Calculated properties

Formula & Space group & Method & Result \\
\hline
intermetallic Pd$_{6}$AlIn & #225 & optB86b-vdW & conventional cell volume 490.2 Å³; number of formula units Z 4 \\
Mo$_{6}$Mn$_{2}$Co$_{4}$C (molybdenum manganese cobalt carbide) & #227 & PBE & cell volume 1294 Å³; number of atoms in the cell 104; volume per atom 12.44 Å³ \\
(S$_{4}$)(AsF$_{6}$)$_{2}$ & #2 & r²SCAN+D4 & volume of the unit cell 305.1 Å³; number of atoms in the cell 18 \\
intermetallic Y$_{2}$RuMg & #123 & OFR2 & cell volume 94.08 Å³; number of atoms in the cell 4 \\
PdPt$_{3}$Se$_{8}$ (palladium platinum selenide) & #148 & PBEsol & cell volume V (hexagonal axes, 36 atoms) 693.5 Å³; volume per atom 19.26 Å³ \\
intermetallic Y$_{2}$Ni & #156 & PBEsol & volume of the conventional unit cell 491.6 Å³; number of formula units Z 7 \\
Cs$_{2}$MoOBr$_{5}$ & #107 & PET-OMat-S+D3(BJ) (machine-learned potential) & volume of the unit cell (18 atoms) 614.9 Å³; volume per atom 34.16 Å³ \\
intermetallic MgRuSn$_{2}$ & #63 & r2SCAN & unit cell volume 317.4 Å³; number of atoms in the cell 16 \\
YScBe7 & R-3m & r2SCAN & unit-cell volume (hexagonal axes) 653.4 Å³; number of atoms in the cell 54; volume per atom 12.10 Å³ \\
Rb$_{3}$LiAg$_{2}$Si$_{3}$Te$_{9}$ & #198 & r²SCAN+rVV10 & cell volume (72 atoms) 2647 Å³; volume per atom 36.77 Å³ \\
intermetallic Co$_{2}$In$_{3}$ & #164 & PET-OMat-S (machine-learned potential) & unit-cell volume 89.69 Å³; number of atoms in the cell 5 \\
Cs$_{2}$Ag$_{2}$SnS$_{4}$ (cesium silver tin sulfide) & #49 & r2SCAN & unit-cell volume 545.0 Å³; number of formula units Z 2 \\
ordered W$_{0.25}$Mo$_{0.75}$S$_{2}$ & #8 & r²SCAN+D3(BJ) & cell volume 428.4 Å³; number of atoms in the cell 24 \\
intermetallic In$_{2}$GaBi$_{3}$ & #8 & PET-OMAD-S (machine-learned potential) & volume of the unit cell (12 atoms) 334.2 Å³ \\
LiAlSe2 & Fdd2 & PBEsol & volume of the unit cell 733.9 Å³; number of formula units Z 8; volume per atom 22.93 Å³ \\
Ag$_{4}$TiS$_{4}$ (silver titanium sulfide) & #121 & PET-OMAD-S+D3(BJ) (machine-learned potential) & cell volume 361.2 Å³; number of formula units Z 2 \\
HfZrPt$_{2}$Se$_{4}$Te$_{4}$ & #12 & rVV10 & unit-cell volume 627.2 Å³; number of formula units Z 2; volume per atom 26.13 Å³ \\
Hf$_{4}$TiN$_{5}$ (hafnium titanium nitride) & #87 & r2SCAN & cell volume V 225.2 Å³; number of formula units Z 2 \\
PbSi4O9 & C2 & r2SCAN & cell volume V 311.5 Å³; number of atoms in the cell 28 \\
RbNaIn$_{2}$O$_{4}$ (rubidium sodium indium oxide) & #166 & r2SCAN & conventional cell volume (hexagonal axes) 333.8 Å³; number of formula units Z 3; volume per atom 13.91 Å³ \\
La$_{2}$Cu$_{7}$AgSi$_{4}$ (lanthanum copper silver silicide) & #8 & r2SCAN & unit cell volume (28 atoms) 446.0 Å³ \\
Hf$_{2}$CoNi$_{3}$Si$_{4}$ (hafnium cobalt nickel silicide) & #21 & PET-OMat-S (machine-learned potential) & unit cell volume (Z = 2) 269.7 Å³ \\
ZnAl$_{2}$S$_{4}$ (zinc thioaluminate) & #227 & r²SCAN+rVV10 & unit-cell volume (56 atoms) 995.7 Å³ \\
CsCrO2 & Fd-3m & MACE-MPA-0 (machine-learned potential) & conventional cell volume 664.7 Å³; number of atoms in the cell 32; volume per atom 20.77 Å³ \\